Simulation summary

Crystal; Symmetry; System; Theory; Result; measured
2H-MoSeS; -; -; HSE06 hybrid DFT; "electronic dielectric constant 12.0; refractive index n 3.47; linear birefringence 1.430; sub-bandgap reflectance 0.305; electronic polarizability 10.9 Å³ per formula unit"; -
Sm2Co(SO4)2(TeO3)2; P-1; -; r²SCAN+U and HSE06; "electronic dielectric constant 3.17; ionic permittivity 5.06; refractive index n 1.78; linear birefringence 0.105; sub-bandgap reflectance 0.079; electronic polarizability 29.7 Å³ per formula unit"; -
Sr7Sn(BO3)6; R-3; -; HSE06 hybrid DFT; "electronic dielectric constant 2.88; refractive index n 1.70; linear birefringence 0.009; sub-bandgap reflectance 0.067; electronic polarizability 38.1 Å³ per formula unit"; -
2H-SnS2; P-3m1; on the r2SCAN+rVV10 structure; r²SCAN+rVV10 with independent particles and r²SCAN+rVV10's gap; electronic dielectric constant 7.57; electronic permittivity = 5.7 (along c, infrared reflectivity)